Simulation summary

| Crystal | Symmetry | Theory | Remark | Result |
|---|---|---|---|---|
| BaSbSe2F | P-1 | r2SCAN+rVV10 | - | unit cell volume (20 atoms) 541.2 Å³ |
| TiMo7 | P2/m | DFT (PBE) | - | unit cell volume (Z = 1) 126.0 Å³; volume per atom 15.75 Å³ |
| tetragonal InAu | P4/nmm | PET-MAD-S 1.6 (machine-learned potential) | - | unit cell volume (Z = 2) 87.43 Å³ |
| Pd2Ag3Au | P-3m1 | r2SCAN meta-GGA | - | unit cell volume (12 atoms) 197.0 Å³ |
| tetragonal sodium tetrathiostannate | P-42₁c | r2SCAN meta-GGA | - | unit cell volume 426.8 Å³; number of atoms in the cell 18; volume per atom 23.71 Å³ |
| rhombohedral Pt₂Te₃ | R-3m | optB86b-vdW | - | unit cell volume (hexagonal axes, Z = 6) 724.2 Å³ |
| trigonal GaScYN₃ | P3m1 | DFT (PBEsol) | - | unit cell volume (Z = 1) 69.49 Å³ |
| VHg2Ga | P4/mmm | DFT-LDA | - | unit cell volume 66.11 Å³; number of formula units Z 1 |
| hexagonal Al₃Pd₂U | P6/mmm | r2SCAN meta-GGA | not the ground state | unit cell volume 106.0 Å³; number of atoms in the cell 6 |
| trigonal CoInTeSe | P3m1 | DFT (PBEsol) | - | unit cell volume (4 atoms) 88.82 Å³ |
| rhombohedral AlFeBi₂O₆ | R-3 | LDA+U | - | unit cell volume (hexagonal axes) 334.6 Å³; number of formula units Z 3 |
| rhombohedral ZrPu₃K₄S₈ | R-3m | r2SCAN+rVV10 | - | unit cell volume (hexagonal axes, 48 atoms) 1235 Å³ |
| tetragonal TiTaHf₂O₈ | P-4m2 | DFT (PBE) | - | unit cell volume 130.2 Å³; number of formula units Z 1; volume per atom 10.85 Å³ |
| LBO (lithium triborate) | - | r2SCAN meta-GGA | - | unit cell volume 319.7 Å³; number of formula units Z 4 |
| rocksalt strontium telluride | - | r2SCAN meta-GGA | - | unit cell volume (Z = 4) 301.7 Å³ |
| orthorhombic MoW₂Cl₆ | Cmce | r2SCAN+rVV10 | - | unit cell volume (Z = 8) 1774 Å³ |
| orthorhombic Al₃As₂Sb | Imm2 | DFT (PBE) | - | unit cell volume 309.0 Å³; number of atoms in the cell 12 |
| orthorhombic Co₂FeGe₃ | Pmma | r2SCAN meta-GGA | - | unit cell volume 166.6 Å³; number of atoms in the cell 12; volume per atom 13.88 Å³ |
| rocksalt tin telluride | - | DFT (PBE) | - | unit cell volume (Z = 4) 265.3 Å³ |
| triclinic In₃Al₃N₃P₂As | P1 | DFT (PBEsol) | - | unit cell volume 415.8 Å³; number of formula units Z 2 |
| monoclinic Ti₁₂Zr₄CdBa₁₅O₄₈ | Cm | HSE06 hybrid DFT | - | unit cell volume (Z = 2) 2133 Å³ |
| cubic Mg₆W | Fm-3m | EAM (force field) | - | unit cell volume 668.2 Å³; number of formula units Z 4; volume per atom 23.86 Å³ |
| orthorhombic Be₄Li₄AsP₃ | Imm2 | PET-MAD-S 1.6 (machine-learned potential) | - | unit cell volume 349.0 Å³; number of formula units Z 2 |
| hexagonal Zr₅Ge₃ | P6₃/mcm | SevenNet-0 (machine-learned potential) | - | unit cell volume (16 atoms) 322.7 Å³ |
| monoclinic Cd₅STeSe₃ | Pm | PET-OMat-S (machine-learned potential) | - | unit cell volume 606.5 Å³; number of formula units Z 2; volume per atom 30.33 Å³ |
| tetragonal RuPt₂Mo₄Nb | P-4m2 | DFT (PBEsol) | - | unit cell volume 122.3 Å³; number of atoms in the cell 8 |
| hexagonal TaKSe₂ | P6₃/mmc | revPBE0 | - | unit cell volume 181.8 Å³; number of atoms in the cell 8; volume per atom 22.73 Å³ |
| trigonal RhCdTlBr₆ | P312 | DFT (PBEsol) | - | unit cell volume 281.4 Å³; number of atoms in the cell 9 |
| tetragonal CdPdPtSc | I-4m2 | MACE-MPA-0 (machine-learned potential) | - | unit cell volume 140.2 Å³; number of formula units Z 2; volume per atom 17.53 Å³ |
| Y6Au5Sn | Cmmm | PET-OMat-S (machine-learned potential) | - | unit cell volume 576.0 Å³; number of atoms in the cell 24 |
| hexagonal In₃Rh₂Sc₃ | P-62m | TM | - | unit cell volume 155.6 Å³; number of atoms in the cell 8; volume per atom 19.45 Å³ |
| hexagonal Cu₂La | P6/mmm | MS2 | - | unit cell volume 60.24 Å³; number of atoms in the cell 3 |